{"compound": "Al4AgYGe2", "space_group": "R-3m, No. 166", "system": "(10-10) face, 6.1 Å film", "method": "r2SCAN", "average nearest-neighbour interatomic distance [Å]": 2.563, "film thickness measured between the outermost atomic centers [Å]": 5.316, "minimum interatomic distance [Å]": 2.401}
{"compound": "Ru3Sc3Ge2Si", "space_group": "P-62m, No. 189", "system": "(10-10) face, 12.0 Å film", "method": "r2SCAN", "average nearest-neighbour interatomic distance [Å]": 2.554, "film thickness measured between the outermost atomic centers [Å]": 10.58, "minimum interatomic distance [Å]": 2.382}
{"compound": "MoTiNb2", "space_group": "F-43m, No. 216", "system": "on the lattice of Nb2WMo", "method": "r2SCAN", "average nearest-neighbour interatomic distance [Å]": 2.790, "avg. NN distance at the Ti site (8 neighbors) [Å]": 2.790}
{"compound": "ZnLiAsO4", "space_group": "I-4, No. 82", "system": "on the lattice of LiZnPO4", "method": "r2SCAN", "average nearest-neighbour interatomic distance [Å]": 1.758, "avg. NN distance at the As site (4 neighbors) [Å]": 1.692}
{"compound": "tantalum diselenide", "space_group": "R-3m, No. 166", "system": "+3% biaxial strain in the (0001) plane, other dimensions held", "method": "r2SCAN+D3(BJ)", "average nearest-neighbour interatomic distance [Å]": 2.610, "distance from selenium to the closest atom in its first coordination shell [Å]": 2.610, "distance from Se to its farthest first-shell neighbor [Å]": 2.610}
{"compound": "NiPt2Co3Si3", "space_group": "P3m1, No. 156", "system": "(11-20) face, 3.8 Å film", "method": "PBEsol", "average nearest-neighbour interatomic distance [Å]": 2.274, "film thickness measured between the outermost atomic centers [Å]": 2.520, "minimum interatomic distance [Å]": 2.211}
{"compound": "AlNiPdTi", "space_group": "F-43m, No. 216", "system": "(110) face, 8.5 Å film", "method": "r2SCAN", "average nearest-neighbour interatomic distance [Å]": 2.518, "film thickness measured between the outermost atomic centers [Å]": 6.466, "minimum interatomic distance [Å]": 2.417}
{"compound": "MgO", "space_group": "Fm-3m", "system": "+3% shear strain between [001] and [110]", "method": "r2SCAN", "average nearest-neighbour interatomic distance [Å]": 2.102, "distance from magnesium to the closest atom in its first coordination shell [Å]": 2.102, "distance from Mg to its farthest first-shell neighbor [Å]": 2.102}
{"compound": "MnCaF6", "space_group": "R-3, No. 148", "system": "+1.5% biaxial strain in the (0001) plane, other dimensions held", "method": "HSE06", "average nearest-neighbour interatomic distance [Å]": 1.858, "distance from fluorine to the closest atom in its first coordination shell [Å]": 1.800, "distance from F to its farthest first-shell neighbor [Å]": 1.800}
{"compound": "Ge2C3", "space_group": "C2/m, No. 12", "system": "on the lattice of Si2C3", "method": "HSE06", "average nearest-neighbour interatomic distance [Å]": 1.721, "average first-shell bond length around the Ge site [Å]": 1.910}
{"compound": "InRu2Nb", "space_group": "R-3m, No. 166", "system": "on the lattice of CrRu2In", "method": "PBEsol", "average nearest-neighbour interatomic distance [Å]": 2.654, "avg. NN distance at the Nb site (8 neighbors) [Å]": 2.656}
{"compound": "PbSnAs2", "space_group": "R3m, No. 160", "system": "+3.6% shear strain between [11-20] and [1-100]", "method": "r2SCAN+rVV10", "average nearest-neighbour interatomic distance [Å]": 2.875, "distance from tin to the closest atom in its first coordination shell [Å]": 2.810, "distance from Sn to its farthest first-shell neighbor [Å]": 2.925}
{"compound": "MoCs3O3H3", "space_group": "R3, No. 146", "system": "+2% uniaxial strain along [1-100], other dimensions held", "method": "HSE06", "average nearest-neighbour interatomic distance [Å]": 2.167, "distance from cesium to the closest atom in its first coordination shell [Å]": 2.918, "distance from Cs to its farthest first-shell neighbor [Å]": 3.286}
{"compound": "CdHgSeTe", "space_group": "R3m, No. 160", "system": "on the lattice of HgMgSeTe", "method": "r2SCAN", "average nearest-neighbour interatomic distance [Å]": 2.681, "avg. NN distance at the Cd site (4 neighbors) [Å]": 2.737}
{"compound": "Hf2Cr2C3", "space_group": "C2/m, No. 12", "system": "(001) face, 9.7 Å film", "method": "PBEsol", "average nearest-neighbour interatomic distance [Å]": 1.997, "film thickness measured between the outermost atomic centers [Å]": 7.925, "minimum interatomic distance [Å]": 1.846}
{"compound": "Sc2SiGe", "space_group": "Amm2, No. 38", "system": "+3.38% shear strain between [010] and [001]", "method": "r2SCAN", "average nearest-neighbour interatomic distance [Å]": 2.639, "distance from germanium to the closest atom in its first coordination shell [Å]": 2.514, "distance from Ge to its farthest first-shell neighbor [Å]": 3.023}
{"compound": "CuAg", "space_group": "P2_1/m, No. 11", "system": "+1.5% uniaxial strain along [001], other dimensions held", "method": "r2SCAN", "average nearest-neighbour interatomic distance [Å]": 2.600, "distance from copper to the closest atom in its first coordination shell [Å]": 2.504, "distance from Cu to its farthest first-shell neighbor [Å]": 3.100}
{"compound": "Nb5Se4", "space_group": "I4/m, No. 87", "system": "+3% biaxial strain in the (110) plane, other dimensions held", "method": "r2SCAN", "average nearest-neighbour interatomic distance [Å]": 2.683, "distance from selenium to the closest atom in its first coordination shell [Å]": 2.648, "distance from Se to its farthest first-shell neighbor [Å]": 2.899}
{"compound": "Mn2VNb", "space_group": "P4/mmm, No. 123", "system": "(110) face, 6.2 Å film", "method": "PBEsol", "remark": "doubtful", "average nearest-neighbour interatomic distance [Å]": 2.454, "film thickness measured between the outermost atomic centers [Å]": 4.485, "minimum interatomic distance [Å]": 2.393}
{"compound": "HgNa4P2", "space_group": "R-3m, No. 166", "system": "(11-20) face, 9.9 Å film", "method": "PBEsol", "average nearest-neighbour interatomic distance [Å]": 2.631, "film thickness measured between the outermost atomic centers [Å]": 7.353, "minimum interatomic distance [Å]": 2.381}
{"compound": "Rb5CuO2Te", "space_group": "P4/mmm", "system": "on the lattice of Cs5CuO2Te", "method": "r2SCAN", "average nearest-neighbour interatomic distance [Å]": 2.715, "avg. NN distance at the Rb site (2 neighbors) [Å]": 3.007}
{"compound": "Be2F3I", "space_group": "Cm, No. 8", "system": "+1.5% uniaxial strain along [010], other dimensions held", "method": "HSE06+D3", "average nearest-neighbour interatomic distance [Å]": 1.707, "distance from beryllium to the closest atom in its first coordination shell [Å]": 1.553, "distance from Be to its farthest first-shell neighbor [Å]": 1.572}
{"compound": "CdPt2Cr", "space_group": "P4/mmm, No. 123", "system": "on the lattice of CrPt2Ag", "method": "r2SCAN", "average nearest-neighbour interatomic distance [Å]": 2.693, "avg. NN distance at the Cd site (12 neighbors) [Å]": 2.861}
{"compound": "K2AuCuS2", "space_group": "C2/m", "system": "on the lattice of K2AuCuSe2", "method": "r2SCAN", "average nearest-neighbour interatomic distance [Å]": 2.605, "avg. NN distance at the S site (2 neighbors) [Å]": 2.261}